Computed values

We ran DFT (r2SCAN) on β-molybdenum trioxide and found that its shear modulus is 39.7 GPa, its modulus of elasticity is 84.5 GPa, its Poisson's ratio ν is 0.06, its calculated density is 4.39 g cm⁻³, its bulk modulus under hydrostatic loading is 24.8 GPa and its universal elastic anisotropy (A_U) is 2.0. In the lab, MoO3 (Pnma) shows a density of 4.7 g/cm³ (given as relative density).

We ran DFT (r2SCAN) on CaRh3C (space group Pm-3m) and found that its shear modulus is 82.0 GPa, its modulus of elasticity is 214 GPa, its Poisson's ratio ν is 0.31, its calculated density is 8.49 g cm⁻³, its bulk modulus under hydrostatic loading is 186 GPa and its universal elastic anisotropy (A_U) is 0.15.

We ran DFT (r2SCAN) on FeAl6Si2 (space group P-62m) and found that its shear modulus is 64.0 GPa, its modulus of elasticity is 159 GPa, its Poisson's ratio ν is 0.24, its calculated density is 3.33 g cm⁻³, its bulk modulus under hydrostatic loading is 101 GPa and its universal elastic anisotropy (A_U) is 0.06.

When orthorhombic IrRhO4 (space group Cmmm) is calculated with DFT (r2SCAN), the shear modulus is 106 GPa, the modulus of elasticity is 283 GPa, the Poisson's ratio ν is 0.33, the calculated density is 9.46 g cm⁻³, the bulk modulus under hydrostatic loading is 271 GPa and the universal elastic anisotropy (A_U) is 3.0.